Calculated properties

When InRuCo2N (P4/mmm) is calculated with r2SCAN meta-GGA, the saturation magnetization is 0.033 T and the spin polarization of the density of states at the Fermi level is -23 %.